Computed values

## Li(NH3)Cl (Cmc21)
r2SCAN+rVV10 results
hole density of states mass: 2.4 m_e
effective density of valence states at 300 K: 9.5e+19 per cm³
distance to the next valence band: 0.09 eV

## monoclinic Ba2AuP2O8 (C2/m, No. 12)
r²SCAN results
volume: 17 Å³ per atom

## orthorhombic InCu2SbS4 (Cmc2_1, No. 36)
HSE06 results
theoretical least direct gap: 1.18 eV

## MoCu2Au2 (P-3m1), on the lattice of MoPd2Au2
HSE06 results
density of states within about 0.2 eV of the Fermi level: 0.463 states/eV per atom

## tetragonal Mo2LuLiO8 (I-4, No. 82), (100) surface
r²SCAN results
surface energy: 0.8 J/m²

## orthorhombic Ga3MgSr4 (Pmm2, No. 25)
r²SCAN results
energy above hull: 71 meV/atom
cohesive energy: 2.51 eV/atom
density: 3.64 g/cm³

## tetragonal AuPdSb4 (P4/mmm, No. 123)
PET-OMat-S (machine-learned potential) results
elastic constant C44: 5.99 GPa
Poisson's ratio (Hill average): 0.429
longitudinal speed of sound in a polycrystal: 3.243 km/s
transverse speed of sound in a polycrystal: 1.141 km/s
elastic Debye temperature: 131.0 K

## tetragonal CuMgSi (P4/nmm, No. 129)
r²SCAN results
elastic constant (C11): 157 GPa
elastic constant (C12): 40.6 GPa
elastic constant (C13): 67.2 GPa
elastic constant (C33): 159 GPa
elastic constant (C44): 48.7 GPa
elastic constant (C66): 42.1 GPa

## Ni2PdCo2, (10-11) thin film, thickness t ≈ 9 Å (ordered-cell indices), Cu substitution at the outermost Pd sites
GGA-PBEsol results
density of states within about 0.2 eV of the Fermi level: 1.259 states/eV per atom
spin polarisation near the Fermi level: -72.00 %
largest spin moment on one atom: 1.895 μB

## tetragonal AlGaRh2Fe2Zr2 (P-4m2, No. 115)
r²SCAN results
formation energy: -0.6 eV per atom

## orthorhombic Zn3Y2 (Cmcm, No. 63)
r²SCAN results
spin polarisation of the current, negative for the minority spin: 12 %
lowest plasma frequency of any direction: 2.66 eV
highest plasma frequency of any direction: 4.91 eV
resistivity times mean free path: 14.8 10⁻¹⁶ Ω m²
resistivity times mean free path, along the best axis: 9.9 10⁻¹⁶ Ω m²
resistivity times mean free path, along the worst axis: 34.1 10⁻¹⁶ Ω m²

## Ca6AsP2I3 (C2/m)
r2SCAN+rVV10 results
energy above hull: 0.0 meV/atom
cohesive energy: 3.97 eV/atom
density: 3.54 g/cm³
formation energy with spin-orbit coupling: -1.641 eV/atom

## monoclinic TcSbO2F8 (P2_1/c, No. 14)
r2SCAN+rVV10 results
energy above hull: 0.0 meV/atom
cohesive energy: 4.06 eV/atom
density: 4.01 g/cm³
formation energy with spin-orbit coupling: -2.204 eV/atom

## cubic Cu7Mn (Fm-3m, No. 225)
r²SCAN results
plasma frequency: 5.50 eV
rms Fermi velocity: 6.55 ×10⁵ m/s
resistivity times mean free path: 11.3 ×10⁻¹⁶ Ω m²

## Au(001) on KBr(001) (rock salt structure)
r2SCAN+rVV10 results
remark: this method failed a lab check: a work of adhesion's change between two substrates
work of separation: 0.450 J/m²
work of adhesion (at most twice the metal's surface energy): 0.447 J/m²
contact angle: 133 degrees

## tetragonal BiZnCa (I4/mmm, No. 139)
r²SCAN results
lowest optical phonon at the zone centre (negative if imaginary): -60.80 cm⁻¹

## Ba3SeS2 (C2/c)
r2SCAN+rVV10 results
elastic constant (C46): 11.9 GPa

## NbRhIn (Immm)
r²SCAN results
mean Bader charge (Nb): 0.83 e
mean Bader charge (Rh): -0.96 e
mean Bader charge (In): 0.13 e

## hexagonal AlNiGd3S7 (P6_3, No. 173)
r2SCAN shifted to the HSE06 gap results
refractive index at 589 nm (across c): 2.59
refractive index at 589 nm (along c): 2.64

## FeSb2O4 (P42/mbc)
r2SCAN+U results
magnetic moment: 0.0 μB per atom

## BaBi2O6 (P-31m), holes
r2SCAN with spin–orbit coupling results
Seebeck coefficient at 600 K (doping 1e+18 per cm³): 860 μV/K
Seebeck coefficient at 600 K (doping 1e+19 per cm³): 662 μV/K
Seebeck coefficient at 600 K (doping 1e+20 per cm³): 463 μV/K
Seebeck coefficient at 600 K (doping 1e+21 per cm³): 265 μV/K

## rhombohedral Pd3S2 (R32, No. 155)
r²SCAN results
remark: metallic, and in good metals electrons carry most of the heat
electronic thermal conductivity by Wiedemann Franz at 300 K: 22 W/(m K)
bulk over shear modulus: 3.33
longitudinal sound speed: 4.62 km/s
transverse sound speed: 2.14 km/s
mean sound speed: 2.41 km/s
Debye temperature: 278 K
minimum lattice thermal conductivity: 0.74 W/(m K)

## triclinic C7H12NO5P (P-1, No. 2)
r2SCAN+rVV10 results
electrons per atom (filled shells, O 2p): 4.9
band centre from the valence band top (filled shells, O 2p): -4.02 eV
electrons per atom (filled shells, N 2p): 3.9
band centre from the valence band top (filled shells, N 2p): -8.06 eV

## orthorhombic Zn3Ag5La2 (Ibam, No. 72)
r²SCAN results
resistivity times mean free path along worst axis: 24.8 ×10⁻¹⁶ Ω m²